First-principles data

formula	symmetry	method	remark	total magnetic moment [μB/formula unit]
ScHf6TiN10	Cm	DFT-r2SCAN	-	0.00
BaFe(PO4)(OH)	P2_12_12_1	r2SCAN+U	-	0.00
BaFeCoP2O8	R3	DFT-PBEsol	another spin order may be lower	7.00
MgGaAsTe	Pca2_1	r2SCAN+rVV10	-	0.00
AcAlPuO6	P312	DFT-r2SCAN	-	2.00
Hf3B2C2	R-3m	DFT-r2SCAN	-	0.00
TeSe2	R-3m	r2SCAN+D4	-	0.00
FePd2Pt5	I4/mmm	DFT-r2SCAN	-	5.96
Be2SiCN4	Pc	DFT-HSE06	-	0.00
Y3NiSe2	Immm	DFT-r2SCAN	-	0.00
Ir5CoNi2	I4/mmm	SOGGA	another spin order may be lower	3.09
ZrNb2Te6	C2/m	r2SCAN+rVV10	-	0.00
K2SnAs2S6	P-3	DFT-r2SCAN	-	0.00
KLiNiSe2	I-4m2	r2SCAN+rVV10	-	0.00
AgHg2InSe4	I-42m	r2SCAN+rVV10	-	0.00
B2 AuMn	Pm-3m	MS2	not the ground state	4.27